Calculated properties

r²SCAN gives Ag6MoF12 (R-3, rhombohedral) a spin polarisation at Fermi level of 93 %. r²SCAN predicts that Ca4LaMg5 (P4/mmm, tetragonal) has a spin polarisation at Fermi level of 4 %. r²SCAN predicts that TiTa5Nb6 (Immm, orthorhombic) has a spin polarisation at Fermi level of -1 %. r²SCAN predicts that CuAuF4 (I4/mcm, tetragonal) has a spin polarisation at Fermi level of -100 %.